{"formula": "V₂Ni₈Rh", "sg": "C2/m", "xc": "r²SCAN", "energy above hull [meV/atom]": 33, "cohesive energy [eV/atom]": 4.88, "states at Fermi level [per eV per atom]": 0.84, "unenhanced Sommerfeld coefficient [mJ/(mol K²)]": 21.7, "density [g/cm³]": 9.15}
{"formula": "Ba₈PdAs₂", "sg": "C2/m", "xc": "r²SCAN", "energy above hull [meV/atom]": 70, "cohesive energy [eV/atom]": 3.05, "states at Fermi level [per eV per atom]": 0.71, "unenhanced Sommerfeld coefficient [mJ/(mol K²)]": 18.5, "density [g/cm³]": 4.17}
{"formula": "La₂AgNiSb₂", "sg": "P6̄m2", "xc": "PBEsol+DMFT", "electronic heat capacity coefficient γ [mJ/(mol K²)]": 14.454}
{"formula": "Y₂MgZn₂", "sg": "Cmmm", "xc": "r²SCAN", "energy above hull [meV/atom]": 30, "cohesive energy [eV/atom]": 2.89, "states at Fermi level [per eV per atom]": 0.91, "unenhanced Sommerfeld coefficient [mJ/(mol K²)]": 10.70, "density [g/cm³]": 4.76}
{"formula": "VFe₁₄Si", "sg": "Cmmm", "xc": "r²SCAN", "energy above hull [meV/atom]": 13, "cohesive energy [eV/atom]": 4.76, "states at Fermi level [per eV per atom]": 0.54, "unenhanced Sommerfeld coefficient [mJ/(mol K²)]": 20.5, "density [g/cm³]": 7.63}
{"formula": "NaSrP", "sg": "P-62m", "xc": "r²SCAN+rVV10", "isochoric heat capacity (50 K) [J/(mol K)]": 21.0, "isochoric heat capacity (100 K) [J/(mol K)]": 48.3, "isochoric heat capacity (200 K) [J/(mol K)]": 66.3, "isochoric heat capacity (298 K) [J/(mol K)]": 70.8, "isochoric heat capacity (600 K) [J/(mol K)]": 73.8, "isochoric heat capacity (1000 K) [J/(mol K)]": 74.4}
{"formula": "La₄Ti₃O₁₂", "sg": "R3̄", "xc": "r²SCAN", "bulk modulus at 300 K [GPa]": 154, "heat capacity at constant pressure at 300 K [J/(mol K)]": 386, "specific heat at 300 K [J/(g K)]": 0.432}
{"formula": "ScPt₉Ga₂", "sg": "P4/mmm", "xc": "r²SCAN", "energy above hull [meV/atom]": 7, "cohesive energy [eV/atom]": 5.76, "states at Fermi level [per eV per atom]": 0.65, "unenhanced Sommerfeld coefficient [mJ/(mol K²)]": 18.4, "density [g/cm³]": 17.65, "formation energy with spin-orbit coupling [eV/atom]": -0.654}